Calculated properties

Q: What does r²SCANh give for Li2CaSn2Te4 in R3m, No. 160?
A: The magnetic moment per formula unit is 0.00 μB.

Q: What does r²SCAN+rVV10 give for BiIn3Te2 in I4/mmm?
A: The magnetic moment per formula unit is 0.00 μB.

Q: What does WC give for Co3Au3Sn2 in R3m, No. 160 (remark: another spin order may be lower)?
A: The magnetic moment per formula unit is 3.82 μB.

Task: estimate the r²SCAN+U result for CaFeO3 in Imma.
Answer: magnetic moment per formula unit 4.0 μB

Task: estimate the PBEsol result for Hf2ZrVN4 in Pmmm, No. 47 (remark: another spin order may be lower).
Answer: magnetic moment per formula unit 1.11 μB

Task: estimate the r²SCAN+rVV10 result for BNH3F3 in Cm, No. 8.
Answer: magnetic moment per formula unit 0.00 μB

Task: estimate the r²SCAN result for HfAg in Cmcm, No. 63 (remark: the magnetic order is undecided).
Answer: magnetic moment per formula unit 0.00 μB

Q: What does r²SCAN give for TiGe3 in Cmcm?
A: The magnetic moment per formula unit is 0.00 μB.

Task: estimate the r²SCAN+U+rVV10 result for LiMnVCl6 in P312, No. 149 (remark: the magnetic order is undecided).
Answer: magnetic moment per formula unit 7.00 μB

Q: What does r²SCAN give for Pt3Sb in I4/mmm, No. 139?
A: The magnetic moment per formula unit is 0.00 μB.

Task: estimate the r²SCANh result for ZnBe2MoN4 in I-4.
Answer: magnetic moment per formula unit 0.00 μB

Task: estimate the HSE06+D3 result for HgCdTe2 in Pna21, No. 33.
Answer: magnetic moment per formula unit 0.00 μB

Q: What does r²SCAN give for LaScNi2C4 in C2/m?
A: The magnetic moment per formula unit is 0.00 μB.

Q: What does r²SCAN+U give for BiNiO3 in R3, No. 146?
A: The magnetic moment per formula unit is 1.0 μB.

Q: What does optB86b-vdW give for SbTeI in Pnma, No. 62?
A: The magnetic moment per formula unit is 0.00 μB.

Q: What does SCAN give for FePt in R-3m, No. 166?
A: The magnetic moment per formula unit is 3.29 μB.